InGe6Te8 (space group R-3)
functional: r2SCAN+rVV10
unit cell volume (hexagonal axes, Z = 3): 1371 Å³

Cr2AlC MAX phase (space group P63/mmc)
functional: LDA
conventional cell volume: 84.08 Å³
number of formula units Z: 2
volume per atom: 10.51 Å³

Na2TlSbSe4 (space group I-42m)
functional: LDA
unit cell volume: 445.0 Å³
number of atoms in the cell: 16

ordered BaTi0.5Hf0.5O3 (space group Fm-3m)
functional: PBEsol+U
unit cell volume (40 atoms): 544.6 Å³
volume per atom: 13.61 Å³

Co2Al2Ga (space group P-3m1)
functional: PBEsol
unit cell volume (5 atoms): 67.23 Å³
volume per atom: 13.45 Å³

Co2Mn2O5(OH)3 (space group Pm)
functional: r2SCAN
unit-cell volume: 115.7 Å³
number of atoms in the cell: 15

ordered Mg0.6Zn0.4O (space group R-3m)
functional: rigid-ion Morse (force field)
unit cell volume (hexagonal axes): 280.0 Å³
number of atoms in the cell: 30

CrVMoO7 (space group P-1)
functional: r2SCANh
conventional cell volume: 276.6 Å³
number of atoms in the cell: 20
volume per atom: 13.83 Å³

Mg2Sn2As3 (space group R3m)
functional: PBE
unit cell volume (hexagonal axes): 503.8 Å³
number of formula units Z: 3
volume per atom: 23.99 Å³

CaCu2Si2 (space group I4/mmm)
functional: PBEsol
unit-cell volume: 158.0 Å³
number of atoms in the cell: 10

MnRuSe2 (space group P-4m2)
functional: r2SCAN+rVV10
cell volume V (Z = 1): 81.68 Å³
volume per atom: 20.42 Å³

Ba3SnO5 (space group I4/mcm)
functional: HSEsol
volume of the unit cell (Z = 4): 639.4 Å³
volume per atom: 17.76 Å³

Y2S3 (space group P-3m1)
functional: r2SCAN
cell volume V: 117.5 Å³
number of atoms in the cell: 5

SiO2 (space group Pnma)
functional: HSE06
unit-cell volume (Z = 4): 100.6 Å³
volume per atom: 8.381 Å³

Zr2RhIrSn2 (space group P-4m2)
functional: r2SCAN
unit-cell volume: 128.0 Å³
number of atoms in the cell: 6

ZrVWSi6 (space group Fmm2)
functional: PBEsol
volume of the conventional unit cell: 505.6 Å³
number of formula units Z: 4
volume per atom: 14.05 Å³

Na2InAlS4 (space group I-4)
functional: PET-OMat-S (machine-learned potential)
unit cell volume (16 atoms): 404.5 Å³

Fe2IrTcO8 (space group P2)
functional: r2SCAN
volume of the conventional unit cell (Z = 1): 123.6 Å³

Ga2SSe2 (space group C2/m)
functional: PBEsol
unit cell volume: 424.4 Å³
number of atoms in the cell: 20

Zr4Fe4AlGa (space group C2/m)
functional: HSE06
unit-cell volume: 317.8 Å³
number of atoms in the cell: 20

Ta2MoNi (space group P4/mmm)
functional: HSE06
unit cell volume: 61.74 Å³
number of atoms in the cell: 4
volume per atom: 15.44 Å³

SrCu2Ga (space group R-3m)
functional: PBEsol
unit cell volume (hexagonal axes, Z = 3): 243.1 Å³

ordered In0.8Ga0.2P0.8As0.2 (space group Imm2)
functional: SOGGA
conventional cell volume: 490.6 Å³
number of atoms in the cell: 20

Ca2HfSnO6 (space group P21/c)
functional: r2SCAN
volume of the conventional unit cell: 250.6 Å³
number of formula units Z: 2

HfZrN2 (space group P3m1)
functional: PET-MAD-S 1.6 (machine-learned potential)
conventional cell volume: 141.3 Å³
number of formula units Z: 3
volume per atom: 11.78 Å³

TlAuF4 (space group Immm)
functional: r2SCAN
conventional cell volume: 403.0 Å³
number of atoms in the cell: 24

Y4Cu3AgSn2 (space group Cm)
functional: PBEsol
unit-cell volume: 423.2 Å³
number of atoms in the cell: 20

Y2Ir3Ga (space group R-3m)
functional: MACE-MPA-0 (machine-learned potential)
cell volume (hexagonal axes): 328.1 Å³
number of atoms in the cell: 18

LiMgLa2Ru2Si4 (space group C222)
functional: HSE06
volume of the unit cell: 363.6 Å³
number of atoms in the cell: 20

PbBi2MgO6 (space group R3)
functional: r2SCAN
unit cell volume (hexagonal axes): 423.6 Å³
number of atoms in the cell: 30

In31TaS32 (space group Cm)
functional: r2SCAN
conventional cell volume: 3095 Å³
number of formula units Z: 2
volume per atom: 24.18 Å³

La2YAlO6 (space group P21)
functional: SevenNet-0 (machine-learned potential)
unit cell volume: 304.8 Å³
number of atoms in the cell: 20
volume per atom: 15.24 Å³